DFT-r2SCAN gives Sr4Th3ZrN8 (R-3m) a VB1–VB2 splitting of 0.00 eV. r2SCAN+rVV10 gives KScTeSe (R3m) a VB1–VB2 splitting of 0.00 eV. r2SCAN+rVV10 predicts that Ag2 P1 Rb1 S2 Se2 (C2, no. 5) has a VB1–VB2 splitting of 0.90 eV. r2SCAN+rVV10 gives C12H12Cl4N2O4 (C2/c, no. 15) a VB1–VB2 splitting of 0.00 eV. DFT-r2SCAN predicts that alunite (KAl3(SO4)2(OH)6) has a VB1–VB2 splitting of 0.10 eV. r2SCAN+rVV10 predicts that As1 F6 K1 Pb1 (P3, no. 143) has a VB1–VB2 splitting of 0.62 eV. DFT-r2SCAN gives NaMgIrH6 (P-43m) a VB1–VB2 splitting of 0.00 eV. DFT-r2SCAN gives As1 O8 P2 Rb1 (P-3, no. 147) a VB1–VB2 splitting of 0.00 eV. r2SCAN+rVV10 predicts that barium disulfide (I4/mcm, no. 140) has a VB1–VB2 splitting of 0.84 eV. DFT-r2SCAN gives B2 Ca1 Ge1 O6 (R-3, no. 148) a VB1–VB2 splitting of 0.01 eV. DFT-r2SCAN gives matlockite-type neodymium oxychloride a VB1–VB2 splitting of 0.00 eV. DFT-r2SCAN predicts that O41 Sr7 Te12 V4 (P-1, no. 2) has a VB1–VB2 splitting of 0.00 eV. r2SCAN+rVV10 gives Ba2 Bi3 Mg2 (C2/m, no. 12) a VB1–VB2 splitting of 0.24 eV. DFT-r2SCAN predicts that Na2MoO2F4 (P21/c) has a VB1–VB2 splitting of 0.00 eV. r2SCAN+rVV10 predicts that SbF5 (C2/c) has a VB1–VB2 splitting of 0.00 eV. DFT-r2SCAN predicts that Mg1 O6 Pd2 Rb2 (C2/m, no. 12) has a VB1–VB2 splitting of 0.11 eV. r2SCAN+rVV10 gives TlBiS2 (R-3m) a VB1–VB2 splitting of 1.68 eV. DFT-r2SCAN predicts that Li8Be5(BO3)6 (P-1) has a VB1–VB2 splitting of 0.00 eV. r2SCAN+rVV10 gives CsHTe (Amm2) a VB1–VB2 splitting of 0.03 eV. DFT-r2SCAN gives bismuth orthoborate (R3m, no. 160) a VB1–VB2 splitting of 1.09 eV. DFT-r2SCAN gives Ba3Lu2O6 (I4/mmm) a VB1–VB2 splitting of 0.00 eV. DFT-r2SCAN predicts that K1 O8 S2 Sc1 (C2/m, no. 12) has a VB1–VB2 splitting of 0.06 eV. r2SCAN+rVV10 predicts that Br1 Mo1 S1 Se3 (P-1, no. 2) has a VB1–VB2 splitting of 0.25 eV. r2SCAN+rVV10 predicts that Cs4 Se9 Sn3 Sr1 (R3, no. 146) has a VB1–VB2 splitting of 0.05 eV. DFT-r2SCAN gives F1 O6 Pa1 Se2 (C2/c, no. 15) a VB1–VB2 splitting of 0.03 eV. DFT-r2SCAN predicts that O12 Y4 Zr3 (P-1, no. 2) has a VB1–VB2 splitting of 0.00 eV. DFT-r2SCAN predicts that H8 K3 Li1 Zn2 (P-3m1, no. 164) has a VB1–VB2 splitting of 0.20 eV. r2SCAN+rVV10 gives Li2 Rb1 Se4 Ta1 (Ama2, no. 40) a VB1–VB2 splitting of 0.49 eV. DFT-r2SCAN gives Ca1 Cd1 O2 (P4/mmm, no. 123) a VB1–VB2 splitting of 0.15 eV. r2SCAN+rVV10 gives Br5 In1 Rb2 (I4mm, no. 107) a VB1–VB2 splitting of 0.00 eV. DFT-r2SCAN predicts that KIrS2 (R-3m) has a VB1–VB2 splitting of 0.64 eV. DFT-r2SCAN predicts that Li1 Na1 S2 Zn1 (P3m1, no. 156) has a VB1–VB2 splitting of 0.00 eV.